First-principles data

Li3NdHo2Se6 (C2/m) / DFT-HSE06 (remark: 4f levels left out) / computed band gap E_g: 2.29 eV
YPd2Ge2 (I4/mmm) / WC / computed band gap E_g: 0.00 eV